DFT results

CsTl2MnBr6 (space group P21/c) by r2SCAN+U+rVV10 => magnetic moment 4.0 μB per formula unit
InMnNaCl₆ (space group P4₂nm) by r2SCAN+U+rVV10 => magnetic moment 0.00 μB per formula unit